Computed values

With GGA-PBEsol, we obtain for Ti2AlCu (P4mm) a lowest optical phonon frequency at Γ (imaginary shown as negative) of 156.1 1/cm, a phonon contribution to the basal-plane electrical resistivity at 300 K of 54.55 μΩ cm, a ρph(300 K) along c of 68.38 μΩ cm, a λep of 0.661 and a mean free path of electrons at 300 K of 2.853 nm.